Calculated properties

- Nb2VC2 [Immm]: HSEsol+SOC unit cell volume 117.3 Å³, number of formula units Z 2
- Li2K4AsP [Amm2]: optB88-vdW unit cell volume (16 atoms) 468.0 Å³
- TaFe3Ni12 [P4/mmm]: r2SCAN meta-GGA unit cell volume (16 atoms) 178.6 Å³, volume per atom 11.16 Å³
- Au8TiZrSc2 [I4/mmm]: r2SCAN meta-GGA unit cell volume 433.9 Å³, number of atoms in the cell 24
- Sr3YO4 [C2/m]: r2SCAN+rVV10 unit cell volume (16 atoms) 253.9 Å³
- Nb2SSe3 [P-3m1]: PBE+D3(BJ) unit cell volume 246.7 Å³, number of formula units Z 2
- Am3SbO3 [C2/m]: r2SCAN meta-GGA unit cell volume (28 atoms) 566.2 Å³
- InSnAg4 [P4/mmm]: r2SCAN+SOC unit cell volume (6 atoms) 117.1 Å³
- GaRh2Te [P4/nmm]: DFT (PBE) unit cell volume 158.4 Å³, number of atoms in the cell 8, volume per atom 19.80 Å³
- NiZnLa2S5 [Pbcm]: r2SCAN+rVV10 unit cell volume 1560 Å³, number of formula units Z 8
- Co6Nb5Ti [Immm]: r2SCAN meta-GGA unit cell volume 346.3 Å³, number of atoms in the cell 24
- YRbTe2 [P63/mmc]: r2SCAN+rVV10 unit cell volume (Z = 2) 295.6 Å³
- Cu2SiO3 [P1]: r2SCAN meta-GGA unit cell volume 903.6 Å³, number of formula units Z 12, volume per atom 12.55 Å³
- V2ScYO6 [P-3m1]: MACE-MPA-0 (machine-learned potential) unit cell volume (Z = 1) 123.8 Å³
- NbTaY2O8 [P-1]: r2SCAN meta-GGA unit cell volume 294.3 Å³, number of atoms in the cell 24
- Zn5Cu12Sr2 [R-3m]: r2SCAN meta-GGA unit cell volume (hexagonal axes, 57 atoms) 840.8 Å³
- AlGa2SbAs2 [Imm2]: MACE-MPA-0+D3(BJ) (machine-learned potential) unit cell volume 296.0 Å³, number of formula units Z 2
- Zr4Sc19RbO4 [P-6m2]: r2SCAN meta-GGA unit cell volume 591.6 Å³, number of formula units Z 1
- ZrHfN2 [P3m1]: PET-OMat-S (machine-learned potential) unit cell volume (12 atoms) 142.8 Å³
- U2Zr [P6/mmm]: DFT (PBEsol) unit cell volume (Z = 1) 59.09 Å³, volume per atom 19.70 Å³
- Sn3In5 [Cmcm]: r2SCAN meta-GGA unit cell volume 962.9 Å³, number of atoms in the cell 32
- Mn4YBaP4 [P4/mmm]: rMS-RPBEl (remark: doubtful) unit cell volume (Z = 1) 166.4 Å³, volume per atom 16.64 Å³
- SnHgAg2S4 [I-42m]: HSE06+D3 unit cell volume (Z = 2) 380.2 Å³
- TiMg2B6 [P6/mmm]: r2SCAN meta-GGA unit cell volume (9 atoms) 83.07 Å³
- PbSnGePAs [P1]: DFT-LDA unit cell volume 125.2 Å³, number of formula units Z 1
- CuTi2SbO6 [Pbca]: r2SCAN+rVV10 unit cell volume 916.0 Å³, number of atoms in the cell 80
- lonsdaleite (carbon): CHGNet 0.3.0 (machine-learned potential) unit cell volume (4 atoms) 22.91 Å³
- PdMgF6 [R-3]: r2SCAN meta-GGA unit cell volume (hexagonal axes) 287.8 Å³, number of atoms in the cell 24
- In8Se7S [R3m]: rev-vdW-DF2 unit cell volume (hexagonal axes) 1426 Å³, number of formula units Z 3, volume per atom 29.71 Å³
- ZnHgSe2 [R3m]: r2SCAN meta-GGA unit cell volume (hexagonal axes) 311.5 Å³, number of atoms in the cell 12
- GeSb2Se4 [R3m]: rev-vdW-DF2 unit cell volume (hexagonal axes) 545.4 Å³, number of formula units Z 3
- Hf4MgN5 [C2/m]: r2SCAN meta-GGA unit cell volume 227.4 Å³, number of formula units Z 2